Simulation summary

- ScGaPAs [R3m]: GGA-PBEsol E_form -0.55 eV per atom
- Rb₃Li₃Sb₂ [R3̄m]: r2SCAN+rVV10 E_form -0.60 eV per atom
- Ba2P7Cl [P21/m]: r2SCAN+rVV10 E_form -1.00 eV per atom
- InAlSe3 [R3m]: r2SCAN meta-GGA E_form -0.83 eV per atom
- langbeinite-type Rb₂Mg₂W₃O₁₂: r2SCAN meta-GGA E_form -2.54 eV per atom
- CoMn₃O₄ [Pm]: HSE06 hybrid DFT E_form -1.81 eV per atom
- Mg₂Zn₂SeTe₃ [Pmm2]: GGA-PBE E_form -0.72 eV per atom
- TiCu₄Be [P6₃mc]: r2SCAN meta-GGA E_form -0.09 eV per atom
- Y₂NbO₄N [Pnma]: r2SCAN+rVV10 E_form -3.21 eV per atom
- CaNi₂Si₂ [I4/mmm]: r2SCAN meta-GGA E_form -0.65 eV per atom
- TmBiO3 [R3c]: r2SCAN meta-GGA E_form -2.60 eV per atom
- NiPdS₂ [P4̄m2]: r2SCAN meta-GGA E_form -0.44 eV per atom
- Heusler MgPd₂Sb: r2SCAN meta-GGA E_form -0.59 eV per atom
- KCuS [P4/nmm]: r2SCAN+rVV10 E_form -0.76 eV per atom
- InIBr₂Cl₂ [C2/m]: rev-vdW-DF2 E_form -0.69 eV per atom
- LiBiMo₂O₈ [I4̄m2]: r2SCAN meta-GGA E_form -1.97 eV per atom
- LiTi₃N₄ [C2/m]: r2SCAN meta-GGA E_form -1.73 eV per atom
- LiCdBO3 [P-1]: r2SCAN meta-GGA E_form -2.15 eV per atom
- Pb2HgCl6 [C2/m], no spin: r2SCAN meta-GGA E_form -1.16 eV per atom
- Sm₂ZnSb₄ [P4̄m2]: r2SCAN meta-GGA E_form -0.84 eV per atom
- Li₃LaSb₂ [P3̄m1]: r2SCAN meta-GGA E_form -1.03 eV per atom
- Cs₂BaI₄ [I4̄2d]: r2SCAN+rVV10 E_form -1.91 eV per atom
- Ba2NCl [R-3m]: r2SCAN meta-GGA E_form -1.61 eV per atom
- BaSr₃Zr₄O₁₂ [Pm]: GGA-PBE E_form -3.31 eV per atom